First-principles data

[LAK] orthorhombic ordered Sr0.5Ca0.5Mg2Ag (Pmm2) (remark: doubtful: it includes the strain energy of another functional's geometry): energy of mixing from SrCaAg6 and SrCaMg6 in the Pmm2 structure = -38.14 meV/atom